{"formula": "F₁₁Ir₂Rb", "sg": "Ibam, no. 72", "xc": "DFT (r2SCAN)", "net moment [μB/atom]": 0.00}
{"formula": "CsFeH₆K₂", "sg": "I4/mmm, no. 139", "xc": "DFT (r2SCAN)", "net moment [μB/atom]": 0.00}
{"formula": "MnPd₈", "sg": "I4/mmm, no. 139", "case": "under biaxial strain of -1.5% in the (110) plane", "xc": "HLE17", "net moment [μB/atom]": 0.69}
{"formula": "WMo3Se8", "sg": "P-6m2", "xc": "HSE06+D3", "net moment [μB/atom]": 0.00}
{"formula": "AsCeMnO", "sg": "P4/nmm, no. 129", "xc": "DFT (r2SCAN)", "net moment [μB/atom]": 0.00}
{"formula": "Na₂O₃Ru", "sg": "C2/c, no. 15", "xc": "DFT (r2SCAN)", "net moment [μB/atom]": 0.00}
{"formula": "KMo₅S₉Se", "sg": "P1̄, no. 2", "xc": "revTPSS", "net moment [μB/atom]": 0.00}
{"formula": "CH₃CoNa₃O₇P₂", "sg": "P2₁/m, no. 11", "xc": "r²SCAN+rVV10", "net moment [μB/atom]": 0.00}